Compound	Symmetry	Method	Density of states at the Fermi level [per eV per atom]
monoclinic USc$_2$NbC$_4$	No. 10	r²SCAN	0.46
monoclinic Au$_8$Sn$_2$Ge	No. 12	r²SCAN	0.32
tetragonal LaCuSb$_2$	No. 129	r²SCAN+rVV10	0.36
rhombohedral Co$_3$NiSb$_{12}$	No. 148	r²SCAN	0.29
tetragonal Ba$_4$GeP	No. 141	r²SCAN	0.24
YSc2As3	Immm	r²SCAN	0.099
monoclinic Rh$_4$Sn$_3$As	No. 6	r²SCAN	0.48
tetragonal La$_5$Zn$_2$Al	No. 140	r²SCAN	1.01
tetragonal YNiSi$_3$	No. 107	r²SCAN	0.25
WMo3B4	Imm2	r²SCAN	0.31
tetragonal WPdPt$_2$	No. 123	r²SCAN	0.79
tetragonal Sr$_2$Cu$_4$GeSb$_3$	No. 115	r²SCAN	0.28